Crystal; Space group; Case; Method; Result
tetragonal AgRu3; #123; -; MACE-MPA-0 (machine-learned potential); frequency of the lowest Γ-point optical mode (negative values denote imaginary frequencies) 86.90 1/cm
ScZrNb; I4mm; -; GGA-PBEsol; "density ρ 6.15 g/cm^3; density of states at the Fermi level 1.05 per eV per atom"
half-Heusler LiZnAs; F-43m; -3% biaxial strain in the (001) plane; GGA-PBEsol; "frequency of the lowest Γ-point optical mode (negative values denote imaginary frequencies) 190.1 1/cm; mean phonon thermal conductivity κph at a temperature of 300 K 8.812 W/mK; lattice thermal conductivity perpendicular to the c axis at 300 K 8.383 W/mK; κL,c(300 K) 9.669 W/mK; orientation-averaged phonon thermal conductivity at 300 K for isotopically pure material 9.034 W/mK"
rhombohedral F6Li3Lu; #146; -; r2SCAN meta-GGA; magnetic moment 0.00 μB/atom